Simulation summary

Compound & Symmetry & Functional & Result \\
\hline
TiTaSe & P4/nmm & optB86b-vdW & unit cell volume (Z = 2) 109.9 Å³ \\
RbCoRhSe3 & P2_1/m, no. 11 & r2SCAN & unit cell volume (Z = 2) 290.8 Å³; volume per atom 24.23 Å³ \\
β-MoGe2 & I4/mmm & r²SCAN+SOC & unit cell volume 90.25 Å³; number of atoms in the cell 6; volume per atom 15.04 Å³ \\
Sr4CdSnP2As2 & Pm, no. 6 & PBEsol & unit cell volume 288.0 Å³; number of atoms in the cell 10; volume per atom 28.80 Å³ \\